Calculated properties

We ran PET-OMAD-S+D3(BJ) (machine-learned potential) on a sheet of SnO (Pmn21) (3 layers) and found that its cleaving energy is 0.63 J m⁻².